| Crystal | Space group | Theory | Remark | Result |
|---|---|---|---|---|
| Ag2InGeSe4 | #31 | r²SCAN+rVV10 | - | volume of the conventional unit cell (Z = 2) 424.8 Å³ |
| HfCoNiGa | F-43m | PBEsol | - | volume of the conventional unit cell 213.3 Å³; number of formula units Z 4 |
| NbRhCo4 | F-43m | r2SCAN | doubtful | volume of the conventional unit cell 297.2 Å³; number of atoms in the cell 24 |
| CoSi2O5 | #66 | r²SCAN+U | - | volume of the conventional unit cell 468.2 Å³; number of atoms in the cell 32 |